First-principles data

* C (space group Fd-3m), C vacancy: HSE (remark: shallow levels aren't counted) highest thermodynamically stable charge state 2 e, lowest charge at which the defect is stable -2 e
* monoclinic HfO2 (space group P2_1/c, #14), lanthanum dopant on a hafnium site complexed with a magnesium dopant on a hafnium site: HSE (remark: the host may rearrange around La_Hf–Mg_Hf(+2); shallow levels aren't counted) highest thermodynamically stable charge state 2 e
* diamond-cubic Ge, substitutional arsenic atom complexed with a monovacancy: HSE (remark: shallow levels aren't counted) highest thermodynamically stable charge state 0 e, lowest charge at which the defect is stable -3 e
* 4H-SiC (space group P63mc), interstitial F: HSE (remark: shallow levels aren't counted) highest thermodynamically stable charge state 1 e, lowest charge at which the defect is stable -1 e
* wurtzite AlN (space group P63mc), Hf on Al's site next to Hf on Al's site: HSE (remark: shallow levels aren't counted) highest thermodynamically stable charge state 2 e, lowest charge at which the defect is stable -2 e